DFT results

* rhombohedral Zn<sub>3</sub>Ni<sub>4</sub>Mn [R-3m, rhombohedral]: r2SCAN reflectance at 450 nm 46 %, reflectance at 550 nm 55 %, reflectance at 633 nm 57 %, reflectance at 650 nm 57 %
* ScIr2SiB [I4mm]: r2SCAN occupation n_2p per B atom 2.7, occupied B 2p band center relative to the Fermi level -4.63 eV
* NaAgF2 [C2/m]: TASK computed band-gap energy 3.37 eV
* triclinic (NH<sub>4</sub>)<sub>2</sub>Zn(H<sub>2</sub>P<sub>2</sub>O<sub>7</sub>)<sub>2</sub>·2H<sub>2</sub>O [P-1, triclinic]: r2SCAN+rVV10 electron density-of-states effective mass 0.50 m_0, effective density of states at the conduction band edge at room temperature 9e+18 cm^-3, ΔE to next CB 2.23 eV, hole mass 17 m_0, valence-band density-of-states effective mass 12 m_0, effective density of states in the valence band at room temperature 1e+21 cm^-3
* Zr3Pd4Bi2Sb2 [I-42m], holes: r2SCAN with spin–orbit coupling (remark: The undoped crystal's own electrons and holes change the coefficient by 10 μV/K or more up to 10¹⁸ per cm³ at 600 K and up to 10¹⁹ at 900 K, and the second set's often at heavier doping and lower temperature too. Those values, of which some even have their sign reversed, hang on the gap, and on giving electrons and holes the same relaxation time. HSE06 gives these bands a gap of 0.78 eV) maximum power factor per unit relaxation time (PF/τ) at room temperature 16 ×10¹⁰ W/(m K² s), maximum power factor per unit relaxation time (PF/τ) at 600 K 38 ×10¹⁰ W/(m K² s), maximum power factor per unit relaxation time (PF/τ) at 900 K 50 ×10¹⁰ W/(m K² s)
* Ge3AsP3 [Pnma]: HSE06 formation energy -0.03 eV/atom
* Ti2PdIn [P21/m]: r2SCAN B<sub>0</sub> 126 GPa
* monoclinic Ca<sub>3</sub>SiN<sub>3</sub>H [C2/c, monoclinic]: r2SCAN hull distance 0.0 meV/atom, cohesive energy per atom 4.70 eV/atom, ρ 2.86 g cm⁻³
* triclinic sodium orthosilicate [P-1, triclinic]: r2SCAN K/μ 1.85, longitudinal wave velocity 6.44 km/s, v<sub>t</sub> 3.61 km/s, average sound speed v<sub>avg</sub> 4.02 km/s, Debye temperature θ<sub>D</sub> 514 K, theoretical minimum κ<sub>L</sub> 1.4 W/(m·K)
* Pd5Cd [C2/m]: r2SCAN formation energy -0.18 eV/atom
* monoclinic AgCsC<sub>2</sub> [C2/m, monoclinic]: r2SCAN unit-cell parameter a 6.783 Å, lattice parameter b 6.783 Å, c 5.291 Å, ρ 3.612 g cm⁻³, avg. NN distance r<sub>NN</sub> 1.988 Å, Cs–neighbour distance averaged over the 8 closest atoms 3.448 Å
* hexagonal ordered GaSe<sub>0.75</sub>S<sub>0.25</sub> [P6<sub>3</sub>mc, hexagonal], S-site vacancy, optimal growth conditions for forming the defect: r2SCAN+rVV10 with HSE06 band edges formation energy (E<sub>F</sub> = E<sub>g</sub>/2) 1.88 eV
* rhombohedral RuCdBa<sub>3</sub>O<sub>6</sub> [R-3c, rhombohedral]: r2SCAN B<sub>0</sub> 104 GPa
* rhombohedral V<sub>2</sub>TaC<sub>2</sub> [R-3m, rhombohedral], at the lattice parameters of HfV<sub>2</sub>C<sub>2</sub>: PBEsol lowest zone-center optical phonon frequency (negative if imaginary) 160.3 cm^-1
* orthorhombic SnPt<sub>3</sub>Rh<sub>2</sub> [Fddd, orthorhombic]: r2SCAN resistivity–mean free path product along the worst axis 12.9 ×10⁻¹⁶ Ω m², degree of spin polarization of the current 47 %
* Fm-3m CrN(100) on Fm-3m BaSe(100): r2SCAN+rVV10 ideal work of separation (W<sub>sep</sub>) 0.68 J m⁻², shortest interatomic distance across the interface 2.76 Å, interface dipole (ID) 0.76 eV
* CaCo2Ge2 [I4/mmm], on the lattice of BaCo2Ge2: PBEsol+U N(E) within ~0.2 eV of E<sub>F</sub> 0.420 states/eV per atom
* rhombohedral NbCu<sub>3</sub>SeS<sub>3</sub> [R3m, rhombohedral], (11-20)-oriented surface, outermost layer half a layer of Cu<sub>2</sub>S<sub>2</sub>, subsurface CuNbSeS: r2SCAN displacement of surface sulfur atoms away from the middle of the slab 0.01 Å, displacement of surface copper atoms away from the middle of the slab -0.38 Å
* Ba3Mn2TaO9 [C2/m]: r2SCAN+U separation of the two highest valence bands in the VBM spin channel 0.47 eV
* hexagonal SnMgYb [P-62m, hexagonal], (10-10)-oriented surface, 13.0 Å thin film: r2SCAN work function Φ 3.15 eV
* DyPtSb [F-43m]: r2SCAN modulus of rigidity 54.0 GPa, Young's modulus of elasticity 139 GPa, Poisson's coefficient ν 0.29, ρ 11.2 g cm⁻³, hydrostatic bulk modulus 110 GPa, universal elastic anisotropy index 0.00
* tetragonal Pd<sub>9</sub>V<sub>2</sub>Nb [P4/mmm, tetragonal]: r2SCAN resistivity–mean free path product along the worst axis 28.4 ×10⁻¹⁶ Ω m², degree of spin polarization of the current -13 %
* Zr4Ni3Rh [Pmm2]: r2SCAN (remark: metallic, and in good metals electrons carry most of the heat) K/μ 4.54, longitudinal wave velocity 4.99 km/s, v<sub>t</sub> 2.06 km/s, average sound speed v<sub>avg</sub> 2.33 km/s, Debye temperature θ<sub>D</sub> 270 K, theoretical minimum κ<sub>L</sub> 0.77 W/(m·K)
* calcium ferrite-type strontium indate, under biaxial strain of -0.8% in the (001) plane: r2SCAN E<sub>strained</sub> − E<sub>unstrained</sub> 1.376 meV/atom, direction-averaged in-plane stress σ<sub>ip</sub> (positive for tension) -2.115 GPa